formula  symmetry  method  44 component of the elastic stiffness tensor in Voigt notation [GPa]  55 component of the elastic stiffness tensor in Voigt notation [GPa]  66 component of the elastic stiffness tensor in Voigt notation [GPa]
Ba3ThSe7  Imm2, no. 44  r2SCAN+rVV10  20.9  19.1  16.2